Within r²SCAN shifted to the HSE06 gap, ZnTcF6 (P-31c) is found to have an onset of direct absorption at 1 per μm of 4.49 eV, a calculated onset above band gap of 0.10 eV, an onset of direct absorption at 10 per μm of 6.54 eV, a direct absorption at 589 nm of 0.00 per μm and an efficiency of an ideal solar cell 0.5 μm thick by direct absorption of 0.0 %. Within r²SCAN+U, KPuO(PO4) (C2/c) is found to have a net magnetic moment of 0.50 μB/atom. MgCoCuZn (Pmmm) was studied in AM05 (remark: doubtful: it includes the strain energy of another functional's geometry), where its formation energy equals 0.02 eV/atom. Within r²SCAN, Nb2AlC (R-3m) (biaxial ε∥ = +1.5%, (0001) plane) is found to have a density of states within about 0.2 eV of the Fermi level of 0.517 states/eV per atom, a mean Fermi velocity of 4.441 10⁵ m/s, an energy relative to the unstrained cell of 5.943 meV/atom and a mean in-plane stress, positive in tension of 4.503 GPa. CaAg2Ge2 (I4/mmm) (biaxial ε∥ = +4.5%, (001) plane) was studied in HSE03, where its density of states within about 0.2 eV of the Fermi level equals 0.286 states/eV per atom. ZnCr2VO6 (P1) was studied in r²SCAN+U, where its formation energy equals -2.25 eV/atom. RbLaCdCl6 (P-31c) was studied in r²SCAN+rVV10, where its mean electron effective mass equals 1.60 m_e. Pd3Ga2B (Pmm2) was studied in r²SCAN, where its volume equals 13.9 Å³/atom. Within r²SCAN, Sc6RhAl2 (P-62m) is found to have a colour CIELAB (L*) of 73, a colour CIELAB (a*) of 3, a colour CIELAB (b*) of 5 and a colour CIELAB (C*) of 6. Ba2IrNbO6 (Fm-3m) was studied in r²SCAN, where its energy above hull equals 10 meV/atom, its cohesive energy equals 6.08 eV/atom, its density equals 8.16 g/cm³ and its formation energy with spin-orbit coupling equals -2.626 eV/atom. KHgCl3 (Pm-3m) was studied in LDA, where its density of states within about 0.2 eV of the Fermi level equals 0.147 states/eV per atom. Within r²SCAN, Hf3GeO8 (P-43m) is found to have a mean Bader charge (Hf) of 2.75 e, a mean Bader charge (Ge) of 2.50 e and a mean Bader charge (O) of -1.34 e.